Computed values

- TlTbTe2 (space group R-3m), temperature: 300 K: r2SCAN+rVV10 lattice thermal conductivity within one 100 nm grain (a) 1.1 W/(m K), lattice thermal conductivity within one 100 nm grain (b) 1.1 W/(m K), lattice thermal conductivity within one 100 nm grain (c) 0.78 W/(m K)
- AlB4N5 (space group I-4): DFT-PBEsol transverse speed of sound in a polycrystal 8.777 km/s, elastic Debye temperature 1529 K
- KMgCl3 (space group Pnma): DFT-r2SCAN electron mass (along a) 0.43 m_e, electron mass (along b) 0.44 m_e, electron mass (along c) 0.47 m_e
- CaLu2O4 (space group Pnma): derived from AMSET without the carriers' screening of phonons (r2SCAN's bands fitted to HSE06's, with spin-orbit coupling), and from the phonons' Boltzmann equation (r2SCAN) peak figure of merit with electrons at 900 K for the lattice scaled from 300 K 0.129
- PbFBr, sheet: DFT-r2SCAN calculated smallest direct gap 3.939 eV
- C4H8F4O2Te (space group C2/c): r2SCAN+rVV10 field gradient Vzz (O) -18.0 ×10²¹ V/m², field gradient's asymmetry (O) 0.81, quadrupole coupling size (O) 11.2 MHz, highest NQR line (O) 3.05 MHz, field gradient Vzz (Te) -38.6 ×10²¹ V/m², field gradient's asymmetry (Te) 0.16
- ordered Sc0.5Ga0.25Al0.25N (space group C2/m), P = 4 GPa: DFT-r2SCAN longest distance from Ga to its first shell of neighbours 2.132 Å, change in volume -1.671 %
- BaPdSb (space group P-6m2): r2SCAN+rVV10 states at Fermi level with spin-orbit coupling 0.59 per eV per atom
- La4Y5Sc2 (space group C2/m): DFT-r2SCAN mean Bader basin volume (La) 35.8 Å³, mean Bader basin volume (Y) 30.9 Å³, mean Bader basin volume (Sc) 35.7 Å³
- amorphous Si65Sr21Al14 oxynitride with 40% N: r2SCAN+rVV10 (remark: a learned potential made the glass; this method failed its lab check; its conductivities tend to be low) Allen-Feldman thermal conductivity (100 K) 0.365 W/(m K), Allen-Feldman thermal conductivity (150 K) 0.526 W/(m K), Allen-Feldman thermal conductivity (200 K) 0.643 W/(m K), Allen-Feldman thermal conductivity (250 K) 0.730 W/(m K), Allen-Feldman thermal conductivity (400 K) 0.884 W/(m K), Allen-Feldman thermal conductivity (500 K) 0.938 W/(m K)
- Sc6Ga2O (space group Fm-3m): DFT-r2SCAN site moments (Sc) 0.28 μB, site moments (Ga) -0.06 μB
- SrPdAuAl2 (space group P4/nmm): DFT-r2SCAN formation energy -0.70 eV/atom